Calculated properties

Ba₂PdAu (P2₁/m, no. 11), (001) face
functional: RPBE
ΔE_H (RPBE): -0.22 eV

2H-SnS2 (P-3m1), at 1 GPa
functional: HSE06
calculated E_g: 1.95 eV
experiment: SnS2 (P-3m1): band gap 2.2 eV (n-type)

lithium indium oxide (I4₁/amd, no. 141), ε_biax = +2% in the (001) plane, all other strains zero
functional: PBEsol
strain energy: 7.756 meV atom⁻¹
⟨σ_∥⟩ (tension positive): 5.837 GPa

Tb₂FeSi₂ (C2/m, no. 12)
functional: r2SCAN
remark: 4f moments left out
site magnetic moment (max.): 2.42 Bohr magnetons
volume magnetization μ_0M: 0.00 T
Fermi-level spin polarization magnitude: 0.0 %
energy gain of the FM state over the most stable alternative spin configuration: -75 meV per magnetic atom

NaTl₃Se₄ (P4/mcc, no. 124)
functional: r2SCAN+rVV10
heat of formation: -0.52 eV/atom

AcCuSn (P6₃/mmc, no. 194)
functional: r2SCAN
modulus of rigidity: 39.2 GPa
tensile modulus: 98.2 GPa

Fr₂MgSnTe₄ (C2/c, no. 15)
functional: r2SCAN+rVV10
magnetic moment per atom: 0.00 μB per atom

RuCoSi₂ (P4/mmm, no. 123), constrained to the RuCoAl₂ lattice
functional: SCAN
density of states N(E) averaged over approximately E_F ± 0.2 eV: 0.538 states/eV per atom
mean carrier speed at the Fermi energy: 3.478 10⁵ m/s